Calculated properties

r²SCAN predicts that Ba5Bi2OSe (P4/mmm) has a unit cell volume (Z = 1) of 343.8 Å³.
PET-MAD-S 1.6 (machine-learned potential) gives rhombohedral Al4PAs2Sb (R3m) a unit cell volume (hexagonal axes) of 572.1 Å³, a number of formula units Z of 3 and a volume per atom of 23.84 Å³.
r²SCAN predicts that cubic ScAlSi (F-43m) has a unit cell volume of 225.0 Å³ and a number of formula units Z of 4.
PBEsol gives orthorhombic SrAuZn2Ga (Imm2) a unit cell volume of 202.7 Å³ and a number of atoms in the cell of 10.
PBE predicts that orthorhombic Lu5Cr19C6 (Cmmm) has a unit cell volume of 752.4 Å³ and a number of atoms in the cell of 60.
PBEsol gives Nb2W3 (Fmmm) a cell volume V of 325.8 Å³, a number of atoms in the cell of 20 and a volume per atom of 16.29 Å³.
r²SCAN+U predicts that monoclinic Ti2VO5 (Cm) has a volume of the unit cell (Z = 4) of 372.2 Å³ and a volume per atom of 11.63 Å³.
SevenNet-0 (machine-learned potential) predicts that TaNb2Ru3 (P4/mmm) has a unit-cell volume of 97.22 Å³ and a number of atoms in the cell of 6.
PBEsol gives CuAu-ordered Ga2PAs a unit cell volume of 85.32 Å³ and a number of formula units Z of 1.
rev-vdW-DF2 gives monoclinic SnGeTe3 (P21/c) a conventional cell volume of 663.2 Å³ and a number of atoms in the cell of 20.
PET-OMat-S (machine-learned potential) predicts that AlInTa2O8 (Cm) has a conventional cell volume of 322.5 Å³, a number of atoms in the cell of 24 and a volume per atom of 13.44 Å³.
r²SCAN+D3(BJ) predicts that trigonal Hf2TiS2Se4 (P3m1) has a unit cell volume (9 atoms) of 208.7 Å³.
PBE predicts that tetragonal MnFePt2 (I-4m2) has a unit cell volume (Z = 2) of 115.1 Å³.
r²SCAN predicts that trigonal SrZnS2O8 (P-3) has a unit cell volume (12 atoms) of 149.0 Å³ and a volume per atom of 12.42 Å³.
MACE-MPA-0 (machine-learned potential) gives tetragonal IrCo2Pd2 (P4/n) a volume of the conventional unit cell of 270.6 Å³ and a number of formula units Z of 4.
LDA gives MoSnS4 (P-6m2) a unit cell volume (Z = 1) of 112.3 Å³.
r²SCAN gives tetragonal Ba2YIn2O3 (P4/nmm) a conventional cell volume of 360.2 Å³ and a number of atoms in the cell of 16.
PBEsol gives ScAlSi2O7 (C2) a unit cell volume (22 atoms) of 229.9 Å³.
SevenNet-l3i5 (machine-learned potential) predicts that tetragonal Mn2AlGa (P4/mmm) has a conventional cell volume (4 atoms) of 53.40 Å³.
SevenNet-l3i5 (machine-learned potential) predicts that cubic Li2TaNbO6 (Fm-3m) has a conventional cell volume of 501.9 Å³, a number of atoms in the cell of 40 and a volume per atom of 12.55 Å³.
HSE06+D3 predicts that trigonal Cd3(OH)2Cl4 (P3m1) has a cell volume V of 191.3 Å³ and a number of formula units Z of 1.
PBEsol predicts that vanadium aluminum carbide MAX phase (P63/mmc) has a volume of the unit cell of 93.51 Å³ and a number of formula units Z of 2.
MACE-MPA-0 (machine-learned potential) gives trigonal Sr2MnZnO2SeS (P3m1) a conventional cell volume of 336.1 Å³ and a number of atoms in the cell of 16.
r²SCAN gives Magnéli phase V7O13 a unit cell volume (40 atoms) of 396.8 Å³ and a volume per atom of 9.920 Å³.
r²SCAN predicts that trigonal MgDy2S3 (P-3m1) has a unit-cell volume of 124.5 Å³, a number of formula units Z of 1 and a volume per atom of 20.75 Å³.
SevenNet-l3i5 (machine-learned potential) predicts that alpha-BiB3O6 (C2) (remark: doubtful: it relaxed to a cell whose proportions differ from the given one's by over 8%) has a cell volume (Z = 2) of 246.0 Å³.
r²SCAN+rVV10 predicts that trigonal bismuth phosphate has a cell volume V of 270.5 Å³ and a number of formula units Z of 3.
r²SCAN+U predicts that cubic CeMoF6 (Fm-3m) has a unit cell volume (32 atoms) of 666.2 Å³.
r²SCAN predicts that Li2AuBi (P63/mmc) has a unit cell volume (8 atoms) of 173.9 Å³.
r²SCAN gives tetragonal PbCdF4 (P4/mmm) a unit-cell volume of 90.31 Å³, a number of atoms in the cell of 6 and a volume per atom of 15.05 Å³.
r²SCAN gives cubic La3Pd8Bi4 (Fm-3m) a unit-cell volume (Z = 8) of 2617 Å³ and a volume per atom of 21.81 Å³.
PBEsol predicts that cubic mercuric fluoride has a volume of the unit cell of 170.8 Å³ and a number of formula units Z of 4.